DFT results

crystal  symmetry  case  functional  remark  result  experimental value
Si$_{2}$CGe  I$\bar{4}$2d  -0.75% biaxial strain in the (001) plane  DFT (r2SCAN)  -  energy relative to the unstrained cell 1.420 meV/atom; mean in-plane stress, positive in tension -1.998 GPa  -
MnIr$_{8}$  I4/mmm  -  DFT-PBEsol  -  lattice constant a 8.068 Å; lattice constant c 3.801 Å  -
BaC$_{4}$O$_{4}$  I4/mcm  -  DD-RSH-CAM with spin-orbit coupling  -  computed band gap 6.00 eV  -
MoRh$_{6}$Sn  P4/mmm  +2% biaxial strain in the (001) plane  DFT (LDA)  -  density of states within about 0.2 eV of the Fermi level 0.704 states/eV per atom  -
YZr$_{2}$NiCu$_{2}$Al$_{3}$  Amm2  -  DFT (r2SCAN)  -  interband ε2 (3 eV) 12; interband ε2 (5 eV) 8.9  -
alpha-SnS  Pnma  +0.8% biaxial strain in the (001) plane  DFT (r2SCAN)  -  mean electron mass 0.27 m_e  unstrained SnS (Pnma): electron mass 0.45 m_e (density-of-states, approximate)
fcc Au (110)/perovskite YScO$_{3}$ (001) junction  -  -  r2SCAN+rVV10  this method failed a lab check: work of separation  work of separation 1.17 J/m²  -
Rb$_{3}$Ce$_{2}$ThS$_{6}$  C2/m  -  r2SCAN+rVV10  -  nearest neighbours (Th–S) 2.82 Å; nearest neighbours (Ce–S) 2.90 Å; nearest neighbours (Rb–S) 3.31 Å  -
AgInTe$_{2}$(100) surface  I$\bar{4}$2d  -  r2SCAN+rVV10  perhaps lowered by a distortion  surface energy 0.46 J/m2  -
MoPt$_{2}$Zn  P4/mmm  on the lattice of MoRh2Zn  hybrid DFT (HSE06)  -  computed band gap 0.00 eV  -
cubic Co$_{2}$MnSi (110) contact to cubic Cu$_{3}$TaSe$_{4}$ (110)  -  -  r2SCAN+rVV10 with HSE06 band edges  this method failed a lab check: a barrier's change between two metals on one substrate  electron barrier 1.15 eV; hole barrier 1.24 eV  -
Ca2Nb2O7  Fd-3m  -  DFT (r2SCAN)  -  shear modulus 101 GPa; Young's modulus 248 GPa  -
Ca2Ru2GeSi  P4mm  -  hybrid DFT (HSE06)  -  computed band gap 0.00 eV  -
CuAu4  I4/mmm  -  DFT (r2SCAN)  -  nearest neighbours (Cu–Au) 2.66 Å; nearest neighbours (Au–Au) 2.91 Å  -
LiScAlBiO$_{6}$  R3  -  WC  -  volume 11.1 Å³/atom  -
C6H7ClO4S  P212121  -  r2SCAN+rVV10 shifted to the HSE06 gap  -  onset of direct absorption at 1 per μm 5.56 eV; computed onset above band gap 0.11 eV; onset of direct absorption at 10 per μm 5.66 eV; direct absorption at 589 nm 0.00 per μm; efficiency of an ideal solar cell 0.5 μm thick by direct absorption 0.0 %  -